Computed values

Q: What does r2SCAN+rVV10 give for monoclinic Tl<sub>2</sub>SeO<sub>4</sub> (C2)?
A: The magnetic moment per formula unit is 0.00 μB.

Q: What does PBEsol give for tetragonal HfAu (P4/nmm)?
A: The net moment per formula unit is 0.00 μB.

Q: What does r2SCAN+rVV10 give for monoclinic CuAs<sub>2</sub>F<sub>7</sub> (Cm)?
A: The magnetic moment is 0.00 μB per formula unit.

Task: estimate the r²SCAN result for hexagonal NbSb (P6<sub>3</sub>/mmc).
Answer: total spin moment per formula unit 0.00 μB

Q: What does r²SCAN give for rhombohedral InGeCl<sub>3</sub> (R3c)?
A: The magnetic moment is 0.00 μB/formula unit.

Task: estimate the PBEsol+SOC result for hexagonal BaCo<sub>3</sub>Cu<sub>2</sub> (P6/mmm) (remark: another spin order may be lower).
Answer: magnetic moment 4.19 μB per formula unit

Q: What does r²SCAN give for Co8Ge (Pmmn)?
A: The magnetic moment per formula unit is 14.21 μB.

Task: estimate the r2SCAN+rVV10 result for rhombohedral La<sub>2</sub>Ge<sub>2</sub>Te (R-3m).
Answer: magnetic moment 0.00 μB per formula unit

Task: estimate the r²SCAN result for Cs2Ag3ZrF12 (C2).
Answer: magnetic moment 0.00 μB/formula unit

Task: estimate the r²SCAN result for orthorhombic MgCoH<sub>3</sub> (Pnma).
Answer: total magnetic moment 0.00 μB/formula unit

Q: What does PBEsol give for tetragonal CeCoSb<sub>2</sub> (P4/nmm)?
A: The total magnetic moment is 0.81 μB per formula unit.

Task: estimate the r2SCAN+rVV10 result for triclinic TlPdF<sub>6</sub> (P-1).
Answer: net magnetisation 0.00 μB per formula unit

Task: estimate the r²SCAN result for Cs4Rb6Cd2O7 (P-1).
Answer: total spin moment 0.00 μB per formula unit

Q: What does HISS give for orthorhombic Ti<sub>2</sub>MnFePt<sub>4</sub> (Cmmm) (remark: another spin order may be lower)?
A: The magnetic moment per formula unit is 8.24 μB.

Task: estimate the r²SCAN result for tetragonal Ta<sub>3</sub>MnCo<sub>8</sub> (P-4m2).
Answer: total magnetic moment 14.86 μB per formula unit

Q: What does HSE06 give for orthorhombic Cr<sub>2</sub>ZrTi<sub>2</sub>CP<sub>4</sub> (Imm2) (remark: another spin order may be lower)?
A: The total spin moment per formula unit is 6.33 μB.

Q: What does r²SCAN give for orthorhombic LiYGe (Pnma)?
A: The magnetic moment is 0.00 μB/formula unit.

Q: What does r²SCAN give for NaSbTe2 (P63/mmc)?
A: The net magnetic moment is 0.00 μB per formula unit.

Task: estimate the PBE result for tetragonal Sc<sub>2</sub>Cu (I4/mmm).
Answer: net magnetisation 0.38 μB per formula unit

Q: What does r²SCAN give for LaCo2P2 (P4/nmm)?
A: The total spin moment per formula unit is 0.85 μB.

Q: What does r²SCAN give for AuCrTe2 (Cm) (remark: not the ground state)?
A: The total magnetic moment per formula unit is 0.00 μB.

Task: estimate the r2SCAN+U result for orthorhombic KMn<sub>2</sub>GaO<sub>6</sub> (Cmcm) (remark: the magnetic order is undecided).
Answer: magnetic moment 6.0 μB/formula unit

Task: estimate the r2SCAN+rVV10 result for monoclinic KCu<sub>3</sub>Te<sub>2</sub> (C2/m).
Answer: magnetic moment per formula unit 0.00 μB

Q: What does r²SCAN give for orthorhombic CaLa<sub>2</sub>H<sub>4</sub>O<sub>2</sub> (Imm2)?
A: The net magnetic moment is 0.00 μB/formula unit.

Q: What does HSE06+D3 give for rhombohedral ZnBeTe<sub>2</sub> (R3m)?
A: The magnetic moment per formula unit is 0.00 μB.

Q: What does PBEsol+SOC give for tetragonal Sr<sub>2</sub>Cu<sub>2</sub>NiO<sub>2</sub>Se<sub>2</sub> (I4/mmm) (remark: another spin order may be lower)?
A: The total spin moment is 0.57 μB per formula unit.

Q: What does LDA give for Sr2CuWO6 (I4/m) (remark: other calculations of this phase find no net moment)?
A: The total magnetic moment per formula unit is 0.72 μB.

Q: What does PBEsol give for orthorhombic FeZn<sub>5</sub>Cd (Ama2) (remark: another spin order may be lower)?
A: The net magnetic moment is 1.08 μB per formula unit.

Task: estimate the PBE result for trigonal Th<sub>2</sub>N<sub>2</sub>Te (P-3m1).
Answer: magnetic moment 0.00 μB per formula unit

Task: estimate the PBE result for orthorhombic K<sub>2</sub>ZnO<sub>2</sub> (Ibam).
Answer: total magnetic moment per formula unit 0.00 μB

Q: What does r2SCAN+U give for tetragonal Al<sub>2</sub>VO<sub>4</sub> (P-4m2)?
A: The total magnetic moment per formula unit is 0.00 μB.

Task: estimate the HSE06 result for tetragonal Co<sub>2</sub>Pt<sub>3</sub>Ni<sub>2</sub> (I4mm) (remark: another spin order may be lower).
Answer: total spin moment 7.05 μB per formula unit